First-principles data

Compound & Space group & Theory & Remark & Net moment per formula unit [μB] \\
\hline
Co8Cu2TaTi & R3m, rhombohedral & DFT-PBEsol & another spin order may be lower & 6.10 \\
ScTi2Cr3 & P4/mmm & DFT-PBEsol & doubtful & 0.00 \\
Hg3Mg4Pb & Im-3m, cubic & DFT-r2SCAN & - & 0.00 \\
N8NiTi7 & Fm-3m, cubic & DFT-r2SCAN & the magnetic order is undecided & 2.73 \\
cubic AlLaO3 & Pm-3m, cubic & DFT-HSE06 & - & 0.00 \\
Gd2LiS3 & C2/c, monoclinic & DFT-r2SCAN & - & 0.00 \\
Ho2Pd3Sb2 & P-4m2, tetragonal & DFT-r2SCAN & 4f moments left out & 0.00 \\
KO8ScW2 & C2/m, monoclinic & DFT-HSE06 & - & 0.00 \\
CaGe8Mg15N32Si8 & P1, triclinic & r2SCANh & - & 0.00 \\
CaCuFeGe2 & I-4m2, tetragonal & vdW-DF-cx & not the ground state & 2.03 \\
Br2C3Hf4 & P-3m1, trigonal & DFT-r2SCAN & - & 0.00 \\
NiSb4Sr3Zn2 & P-1, triclinic & DFT-r2SCAN & - & 0.00 \\